Simulation summary

r2SCAN run on CaCoGa4 in No. 51 finished: elastic stiffness C11 = 143 GPa, elastic stiffness C12 = 63.5 GPa, elastic stiffness C13 = 42.6 GPa, elastic stiffness C22 = 141 GPa, elastic stiffness C23 = 51.8 GPa, elastic stiffness C33 = 125 GPa
r2SCAN run on MgNi2Ga in Fm-3m finished: elastic stiffness C11 = 156 GPa, elastic stiffness C12 = 129 GPa, elastic stiffness C44 = 97.0 GPa
r2SCAN run on Zr3Ni4Sb4 in No. 121 finished: elastic stiffness C11 = 222 GPa, elastic stiffness C12 = 67.8 GPa, elastic stiffness C13 = 66.1 GPa, elastic stiffness C33 = 213 GPa, elastic stiffness C44 = 62.5 GPa, elastic stiffness C66 = 67.8 GPa
r²SCAN+U run on Rb3VF6 in C2/m finished: elastic stiffness C46 = -0.1 GPa
r²SCAN+rVV10 run on C16H18O3 in No. 4 finished: elastic stiffness C46 = -1.2 GPa
r²SCAN+rVV10 run on ordered Hg0.75Cd0.25S in No. 121 finished: elastic stiffness C11 = 71.6 GPa, elastic stiffness C12 = 57.3 GPa, elastic stiffness C13 = 57.3 GPa, elastic stiffness C33 = 71.6 GPa, elastic stiffness C44 = 21.2 GPa, elastic stiffness C66 = 21.4 GPa
r²SCAN+rVV10 run on GeAs2Te4 in No. 166 finished: elastic stiffness C11 = 103 GPa, elastic stiffness C12 = 21.8 GPa, elastic stiffness C13 = 24.5 GPa, elastic stiffness C33 = 42.7 GPa, elastic stiffness C44 = 29.7 GPa, elastic stiffness C14 = 14.5 GPa
r²SCAN+rVV10 run on La6Ge3I5 in No. 12 finished: elastic stiffness C11 = 89.4 GPa, elastic stiffness C12 = 11.4 GPa, elastic stiffness C13 = 10.3 GPa, elastic stiffness C22 = 68.2 GPa, elastic stiffness C23 = 25.0 GPa, elastic stiffness C33 = 44.8 GPa
r2SCAN run on Ti5C4O in No. 71 finished: elastic stiffness C44 = 187 GPa, elastic stiffness C55 = 188 GPa, elastic stiffness C66 = 196 GPa
r²SCAN+rVV10 run on In2TaF8 in No. 2 finished: elastic stiffness C45 = 0.1 GPa, elastic stiffness C46 = -0.7 GPa, elastic stiffness C56 = -0.9 GPa
r²SCAN+rVV10 run on CH8CuN2O5P2 in No. 15 finished: elastic stiffness C44 = 7.3 GPa, elastic stiffness C55 = 19.0 GPa, elastic stiffness C66 = 4.4 GPa, elastic stiffness C15 = 1.0 GPa, elastic stiffness C25 = -3.4 GPa, elastic stiffness C35 = 10.9 GPa
r2SCAN run on La3Hf in No. 139 finished: elastic stiffness C11 = 54.5 GPa, elastic stiffness C12 = 22.8 GPa, elastic stiffness C13 = 29.0 GPa, elastic stiffness C33 = 58.9 GPa, elastic stiffness C44 = 28.8 GPa, elastic stiffness C66 = 25.9 GPa
r2SCAN run on Ca8MgRh2 in No. 12 (remark: elastically unstable) finished: elastic stiffness C11 = 51.9 GPa, elastic stiffness C12 = 14.4 GPa, elastic stiffness C13 = 21.5 GPa, elastic stiffness C22 = 55.3 GPa, elastic stiffness C23 = 16.6 GPa, elastic stiffness C33 = 44.8 GPa
r2SCAN run on NaOsO3 in No. 62 finished: elastic stiffness C11 = 299 GPa, elastic stiffness C12 = 75.1 GPa, elastic stiffness C13 = 150 GPa, elastic stiffness C22 = 378 GPa, elastic stiffness C23 = 57.3 GPa, elastic stiffness C33 = 270 GPa
r2SCAN run on Na3Tl2InO6 in No. 12 finished: elastic stiffness C44 = 39.8 GPa, elastic stiffness C55 = 40.0 GPa, elastic stiffness C66 = 58.4 GPa, elastic stiffness C15 = 7.1 GPa, elastic stiffness C25 = -6.9 GPa, elastic stiffness C35 = -0.1 GPa
r²SCAN+U run on Ba2CuMgMn2F14 in No. 2 finished: elastic stiffness C44 = 25.4 GPa, elastic stiffness C55 = 22.7 GPa, elastic stiffness C66 = 31.5 GPa, elastic stiffness C14 = 2.8 GPa, elastic stiffness C15 = 6.1 GPa, elastic stiffness C16 = 6.3 GPa
r2SCAN run on HgZn2S3 in No. 43 finished: elastic stiffness C44 = 38.2 GPa, elastic stiffness C55 = 38.4 GPa, elastic stiffness C66 = 16.3 GPa
r²SCAN+rVV10 run on Tl(HF)2(AsF6)F2 in P21/c finished: elastic stiffness C11 = 35.8 GPa, elastic stiffness C12 = 25.3 GPa, elastic stiffness C13 = 19.6 GPa, elastic stiffness C22 = 24.8 GPa, elastic stiffness C23 = 21.0 GPa, elastic stiffness C33 = 57.1 GPa
r2SCAN run on Sr2CdUO6 in No. 14 finished: elastic stiffness C46 = -0.5 GPa
r2SCAN run on In2Ti6Si2O(PO4)12 in R-3 finished: elastic stiffness C11 = 152 GPa, elastic stiffness C12 = 33.2 GPa, elastic stiffness C13 = 57.5 GPa, elastic stiffness C33 = 112 GPa, elastic stiffness C44 = 53.5 GPa, elastic stiffness C14 = -1.9 GPa
r²SCAN+U run on Cu2Mn(AsO4)2 in No. 2 finished: elastic stiffness C45 = -1.1 GPa, elastic stiffness C46 = 2.1 GPa, elastic stiffness C56 = 5.1 GPa
r²SCAN+rVV10 run on La2SnBi in Cmcm finished: elastic stiffness C11 = 94.1 GPa, elastic stiffness C12 = 25.1 GPa, elastic stiffness C13 = 61.8 GPa, elastic stiffness C22 = 113 GPa, elastic stiffness C23 = 15.9 GPa, elastic stiffness C33 = 89.0 GPa
r2SCAN run on CuIn5S8 in No. 5 finished: elastic stiffness C44 = 25.6 GPa, elastic stiffness C55 = 8.5 GPa, elastic stiffness C66 = 25.9 GPa, elastic stiffness C15 = -0.6 GPa, elastic stiffness C25 = 0.0 GPa, elastic stiffness C35 = 0.4 GPa
r2SCAN run on Au2Zn3 in Cmcm finished: elastic stiffness C11 = 237 GPa, elastic stiffness C12 = 87.7 GPa, elastic stiffness C13 = 91.6 GPa, elastic stiffness C22 = 158 GPa, elastic stiffness C23 = 110 GPa, elastic stiffness C33 = 162 GPa